First-principles data

Formula, Space group, Functional, Remark, Result
NaPVO4, I-4, HSE06, another spin order may be lower, total spin moment 3.00 μB per formula unit
AcRuO4Cl, C2/m, r²SCAN, -, magnetic moment per formula unit 0.00 μB
Fe3CoNi12, P4/mmm, HISS, another spin order may be lower, net magnetic moment 21.79 μB/formula unit
Bi5Al2O12, C2/m, r²SCAN, the magnetic order is undecided, magnetic moment 0.99 μB per formula unit